Within optB88-vdW, strontium zinc fluoride (SrZn2F6) [P-31m] is found to have a unit cell volume of 129.8 Å³ and a number of atoms in the cell of 9. CsRbS2 [Imm2] was studied in AM05, where its cell volume equals 312.3 Å³ and its number of formula units Z equals 2. Te2At [P4/nmm] was studied in r²SCAN+rVV10, where its conventional cell volume equals 228.5 Å³ and its number of formula units Z equals 2. NbSe2 [P63/mmc] was studied in vdW-DF-cx, where its cell volume equals 125.6 Å³ and its number of formula units Z equals 2. Ge3Si2C [Imm2] was studied in PBEsol, where its unit cell volume equals 213.0 Å³ and its number of atoms in the cell equals 12. niobium nitride (Nb3N5) [Cmcm] was studied in CHGNet 0.3.0 (machine-learned potential), where its unit-cell volume (Z = 4) equals 424.4 Å³. Ag2ScAlS2Te2 [C2] was studied in HSE06, where its cell volume V equals 437.8 Å³ and its number of formula units Z equals 2. Within r2SCAN, Mg3Zn11 intermetallic [P-6m2] is found to have a cell volume of 219.5 Å³, a number of formula units Z of 1 and a volume per atom of 15.68 Å³. Within r2SCAN, Ni2AuIn4 intermetallic [R-3m] is found to have a cell volume (hexagonal axes) of 413.7 Å³ and a number of formula units Z of 3. AuCu2Li [I-4m2] was studied in PET-OMAD-S (machine-learned potential), where its unit-cell volume (8 atoms) equals 103.3 Å³. Within PBE, VCo8Ni3Ga4 intermetallic [R-3m] is found to have a volume of the conventional unit cell (hexagonal axes, 48 atoms) of 556.3 Å³. cobalt nickel silicide (CoNiSi4) [R-3m] was studied in GFN1-xTB (tight binding), where its volume of the conventional unit cell (hexagonal axes) equals 255.2 Å³ and its number of atoms in the cell equals 18. Ga3Al2BAs6 [P3m1] was studied in BEEF-vdW, where its unit-cell volume equals 268.4 Å³ and its number of formula units Z equals 1. Within PET-OMat-S (machine-learned potential), hafnium telluride (HfTe) [I41md] is found to have a cell volume V (8 atoms) of 189.0 Å³. HgMnGe2Te2O12 [P-3] was studied in r²SCAN+U, where its unit cell volume equals 213.5 Å³ and its number of formula units Z equals 1. Within r2SCAN, CuPdSe [C2/m] is found to have a cell volume V of 198.6 Å³ and a number of formula units Z of 4. Within SevenNet-0 (machine-learned potential), titanium vanadium silicide (Ti2VSi2) [P4/mbm] is found to have a volume of the conventional unit cell (Z = 2) of 145.6 Å³ and a volume per atom of 14.56 Å³. sodium cadmium antimonide (NaCdSb) [Pnma] was studied in r²SCAN+rVV10, where its volume of the unit cell (12 atoms) equals 316.8 Å³. mercury zinc selenide (HgZnSe2) [Pna21] was studied in PBEsol, where its unit cell volume equals 405.4 Å³ and its number of formula units Z equals 4. Within r2SCAN, vanadium chromium boride (VCrB2) [Amm2] is found to have a cell volume of 68.64 Å³ and a number of atoms in the cell of 8. yttrium platinum telluride (Y2Pt2Te5) [P-1] was studied in r²SCAN+rVV10, where its cell volume V (Z = 8) equals 2152 Å³. ScAuAg intermetallic [P4/mmm] was studied in LAK, where its unit cell volume equals 117.7 Å³ and its number of atoms in the cell equals 6. Within LDA, hafnium titanium silicide (HfTiSi2) [P21/m] is found to have a unit cell volume of 123.0 Å³ and a number of formula units Z of 2. Sc2MgPd intermetallic [P4/mmm] was studied in r2SCAN, where its unit cell volume (Z = 1) equals 79.08 Å³. Within PET-OMat-S (machine-learned potential), Zr4Al2CN [P312] is found to have a unit-cell volume of 407.9 Å³ and a number of formula units Z of 3. Ca3MgPt8 [R3m] was studied in r2SCAN, where its cell volume (hexagonal axes, 36 atoms) equals 666.4 Å³ and its volume per atom equals 18.51 Å³. Within HSE06, magnesium indium oxide (MgIn2O4) [Imma] is found to have a cell volume V (28 atoms) of 349.7 Å³. Within r2SCAN, MoRh2Al intermetallic [P4/mmm] is found to have a unit-cell volume (Z = 1) of 55.50 Å³. LaScTe2 [R-3m] was studied in r2SCAN, where its cell volume V (hexagonal axes, 12 atoms) equals 355.2 Å³. Within HSE06, Ta3Fe intermetallic [Pm-3n] is found to have a volume of the unit cell (8 atoms) of 127.8 Å³. Hf2ZrGeSi2N8 [C2] was studied in PBEsol, where its unit cell volume (Z = 2) equals 333.0 Å³. Hg7S5SeTe [R3m] was studied in PET-OMat-S (machine-learned potential), where its volume of the unit cell (hexagonal axes) equals 1212 Å³ and its number of formula units Z equals 3.